Compound, Space group, Theory, Remark, Result
AuCsI2Cl, "I4/mmm, No. 139", r2SCAN, -, conventional cell volume (Z = 4) 776.6 Å³
CoMnO2(OH)2, Pm, r2SCAN, -, cell volume V 70.00 Å³; number of atoms in the cell 8; volume per atom 8.750 Å³
Pt2FeW, "P4/mmm, No. 123", LDA, -, unit cell volume 55.73 Å³; number of atoms in the cell 4; volume per atom 13.93 Å³
PbCdSn2Se4, Pmmm, r2SCAN+rVV10, -, volume of the conventional unit cell 210.1 Å³; number of formula units Z 1
HfS2, Fd-3m, LDA, -, unit cell volume (48 atoms) 1010 Å³; volume per atom 21.04 Å³
NiCo2RuSi8, "Cm, No. 8", SevenNet-0 (machine-learned potential), doubtful: it relaxed to a cell whose proportions differ from the given one's by over 8%, unit cell volume 321.2 Å³; number of atoms in the cell 24; volume per atom 13.38 Å³
Nb2VAlO8, "Cm, No. 8", r2SCAN, -, volume of the conventional unit cell 294.2 Å³; number of atoms in the cell 24
Ag9Cu, "P4/mmm, No. 123", r2SCAN, -, volume of the unit cell (Z = 1) 167.1 Å³
Zn2Ca3Eu, "P4mm, No. 99", HSE06, -, cell volume V (Z = 1) 193.1 Å³
Cu2ZnSiSe2Te2, Fmm2, HSE06, -, unit cell volume (Z = 4) 772.6 Å³; volume per atom 24.14 Å³
BiAlO4, "Cmmm, No. 65", HSE12, -, unit cell volume (12 atoms) 131.0 Å³
PbCu2La2, "P4/mbm, No. 127", r2SCAN, -, unit cell volume (Z = 2) 247.3 Å³; volume per atom 24.73 Å³